DFT results

monoclinic GaIrLa₃ (C2/m, no. 12) / r²SCAN / worst-axis resistivity scaling figure of merit ρ0 × λ 33.0 ×10⁻¹⁶ Ω m² / degree of transport spin polarisation 1 %
tetragonal Ir₉FeTa₂ (P4/mmm, no. 123) / r²SCAN / worst-axis resistivity scaling figure of merit ρ0 × λ 24.6 ×10⁻¹⁶ Ω m²
orthorhombic In₃ZnY₂ (Pmm2, no. 25) / r²SCAN / worst-axis resistivity scaling figure of merit ρ0 × λ 22.7 ×10⁻¹⁶ Ω m²
CuAg12Au3 (P4/mmm) / r²SCAN / worst-axis resistivity scaling figure of merit ρ0 × λ 10.3 ×10⁻¹⁶ Ω m²
tetragonal Ir₂EuSi₂ (I4/mmm, no. 139) / r²SCAN / worst-axis resistivity scaling figure of merit ρ0 × λ 24.2 ×10⁻¹⁶ Ω m²
HfNbRu2 (Pmma) / r²SCAN / worst-axis resistivity scaling figure of merit ρ0 × λ 31.9 ×10⁻¹⁶ Ω m² / degree of transport spin polarisation 1 %
Ba3Rh2IrO9 (R-3m) / r²SCAN / worst-axis resistivity scaling figure of merit ρ0 × λ 66.3 ×10⁻¹⁶ Ω m² / degree of transport spin polarisation -96 %
tetragonal Ac₃PN₅ (I4/mcm, no. 140) / r²SCAN / worst-axis resistivity scaling figure of merit ρ0 × λ 61.8 ×10⁻¹⁶ Ω m² / degree of transport spin polarisation -98 %
orthorhombic Sn₃Co₂Mn (Cmmm, no. 65) / r²SCAN / worst-axis resistivity scaling figure of merit ρ0 × λ 79.5 ×10⁻¹⁶ Ω m²
monoclinic Ir₃Rh₃La₂B₄ (P2/m, no. 10) / r²SCAN / worst-axis resistivity scaling figure of merit ρ0 × λ 26.1 ×10⁻¹⁶ Ω m²
SrLa5Te6 (C2/m) / r2SCAN+rVV10 / worst-axis resistivity scaling figure of merit ρ0 × λ 24.1 ×10⁻¹⁶ Ω m²
tetragonal In₄PdZr₅ (P4/mmm, no. 123) / r²SCAN / worst-axis resistivity scaling figure of merit ρ0 × λ 26.0 ×10⁻¹⁶ Ω m²
hexagonal SnNb₄C₂P (P6̄m2, no. 187) / r²SCAN / worst-axis resistivity scaling figure of merit ρ0 × λ 22.7 ×10⁻¹⁶ Ω m²
YCo2P2 (P4/nmm) / r²SCAN / worst-axis resistivity scaling figure of merit ρ0 × λ 30.7 ×10⁻¹⁶ Ω m² / degree of transport spin polarisation 20 %
tetragonal Pd₂BaGeSb (P4/nmm, no. 129) / r²SCAN / worst-axis resistivity scaling figure of merit ρ0 × λ 28.6 ×10⁻¹⁶ Ω m²
tetragonal Ga₃Au₅Ba₂ (P4̄m2, no. 115) / r²SCAN / worst-axis resistivity scaling figure of merit ρ0 × λ 49.5 ×10⁻¹⁶ Ω m²
tetragonal RhNi₂Fe (I4/mmm, no. 139) / r²SCAN / worst-axis resistivity scaling figure of merit ρ0 × λ 12.5 ×10⁻¹⁶ Ω m² / degree of transport spin polarisation 53 %
monoclinic AgPd₂Ca₂ (C2/c, no. 15) / r²SCAN / worst-axis resistivity scaling figure of merit ρ0 × λ 26.4 ×10⁻¹⁶ Ω m²
Sr2PtAg (Amm2) / r²SCAN / worst-axis resistivity scaling figure of merit ρ0 × λ 34.1 ×10⁻¹⁶ Ω m²
hexagonal Al₂Pd₃Y (P6₃/mmc, no. 194) / r²SCAN / worst-axis resistivity scaling figure of merit ρ0 × λ 18.5 ×10⁻¹⁶ Ω m²
orthorhombic GaLa₂Ge₃ (Pmm2, no. 25) / r²SCAN / worst-axis resistivity scaling figure of merit ρ0 × λ 24.0 ×10⁻¹⁶ Ω m²
rhombohedral BiRh₄Sc₃ (R3̄m, no. 166) / r²SCAN / worst-axis resistivity scaling figure of merit ρ0 × λ 25.8 ×10⁻¹⁶ Ω m²
monoclinic Co₂La₂P₂N (C2/m, no. 12) / r²SCAN / worst-axis resistivity scaling figure of merit ρ0 × λ 29.0 ×10⁻¹⁶ Ω m² / degree of transport spin polarisation 32 %
monoclinic Pt₂Ir₂Ni₃ (C2/m, no. 12) / r²SCAN / worst-axis resistivity scaling figure of merit ρ0 × λ 9.29 ×10⁻¹⁶ Ω m² / degree of transport spin polarisation -7 %
orthorhombic Hf₂BaN₃ (Immm, no. 71) / r²SCAN / worst-axis resistivity scaling figure of merit ρ0 × λ 33.1 ×10⁻¹⁶ Ω m²
rhombohedral BiSn₂Au (R3m, no. 160) / r2SCAN+rVV10 / worst-axis resistivity scaling figure of merit ρ0 × λ 13.2 ×10⁻¹⁶ Ω m²
rhombohedral AlBi₃Ag₃S₈ (R3̄m, no. 166) / r²SCAN / worst-axis resistivity scaling figure of merit ρ0 × λ 40.0 ×10⁻¹⁶ Ω m²
rhombohedral Al₂CuPt₄Mg (R3̄m, no. 166) / r²SCAN / worst-axis resistivity scaling figure of merit ρ0 × λ 9.44 ×10⁻¹⁶ Ω m²
orthorhombic Au₃Sb (Pmmn, no. 59) / r²SCAN / worst-axis resistivity scaling figure of merit ρ0 × λ 14.5 ×10⁻¹⁶ Ω m²
triclinic InMg₂ (P1̄, no. 2) / r²SCAN / worst-axis resistivity scaling figure of merit ρ0 × λ 11.0 ×10⁻¹⁶ Ω m²
orthorhombic MnDyB₄ (Pbam, no. 55) / r²SCAN / worst-axis resistivity scaling figure of merit ρ0 × λ 56.0 ×10⁻¹⁶ Ω m²
hexagonal PdSc₆Si₂ (P6̄2m, no. 189) / r²SCAN / worst-axis resistivity scaling figure of merit ρ0 × λ 75.5 ×10⁻¹⁶ Ω m² / degree of transport spin polarisation 20 %